First-principles data

Compound	Symmetry	Case	Functional	Change of the net moment by a vacancy [μB]
Sc2Ta3Ge4	P21/c	neutral Ta vacancy	r2SCAN meta-GGA	0.00
cubic Ba$_{2}$ZrWO$_{6}$	Fm-3m, No. 225	neutral O vacancy	r2SCAN meta-GGA	0.10
cubic KBa$_{12}$Sr$_{3}$Ir$_{8}$Ta$_{8}$O$_{48}$	F-43m, No. 216	neutral O vacancy	DFT (PBEsol)	0.00